We ran HSEsol on Au1 In1 Zr1 [F-43m, cubic] and found that its magnetization M is 0.00 μ_B/atom.